First-principles data

D011 nickel trialuminide; r2SCAN meta-GGA; average linear thermal expansion coefficient at 100 K 5.2 ×10⁻⁶ K⁻¹; average linear thermal expansion coefficient at 200 K 9.8 ×10⁻⁶ K⁻¹; average linear thermal expansion coefficient at 300 K 11.3 ×10⁻⁶ K⁻¹; average linear thermal expansion coefficient at 400 K 12.0 ×10⁻⁶ K⁻¹; average linear thermal expansion coefficient at 500 K 12.3 ×10⁻⁶ K⁻¹; average linear thermal expansion coefficient at 700 K 12.7 ×10⁻⁶ K⁻¹
NbNiGe [Pnma]; r2SCAN meta-GGA; average linear thermal expansion coefficient at 1000 K 9.6 ×10⁻⁶ K⁻¹; average linear thermal expansion coefficient at 1300 K 9.7 ×10⁻⁶ K⁻¹
orthorhombic MgVO₃ [Cmcm, orthorhombic]; r2SCAN+U; average linear thermal expansion coefficient at 1000 K 4.1 ×10⁻⁶ K⁻¹; average linear thermal expansion coefficient at 1300 K 4.2 ×10⁻⁶ K⁻¹